- monoclinic MgSnGe2O7 (C2), S at the O position (site 3 of 4), x_S = 7.14%: r2SCAN+D3(BJ)-ATM (remark: doubtful: this method may have relaxed the cell to another structure than the given one) computed largest gap near EF 2.646 eV, computed energy gap between occupied and unoccupied states 2.646 eV
- TiN(001) (rock salt structure) covered by Ca(001): r2SCAN+rVV10 interfacial work of separation 1.10 J/m^2, work of adhesion (lesser of the work of separation and twice the metal surface energy) 1.10 J/m^2, interfacial spacing d 2.45 Å
- rhombohedral RbZnSeH (R-3m): HSE06 computed minimum direct band gap 2.929 eV
- rhombohedral Cs2VI6 (R-3m): r2SCAN+U+rVV10 formation energy per atom -1.05 eV/atom
- hexagonal BaSrGa4 (P6/mmm): r2SCAN electric field gradient (EFG) Vzz at barium nuclei -5.24 ×10²¹ V/m², η of the EFG at Ba 0.00, abs(CQ) for Ba 29.9 MHz, highest ν_NQR(Ba) 15.0 MHz, electric field gradient (EFG) Vzz at strontium nuclei -0.89 ×10²¹ V/m², η of the EFG at Sr 0.00
- orthorhombic YMoN3 (Ama2), (010) plane strained biaxially by +1.5%, remaining dimensions unchanged: PBEsol (remark: doubtful) total (electronic + ionic) dielectric constant 29.9
- triclinic C13H15NO (P-1): HSE06 computed Eg 4.52 eV
- monoclinic KAgVBr6 (C2): r2SCAN+U+rVV10 mean atomic volume 31.2 A^3/atom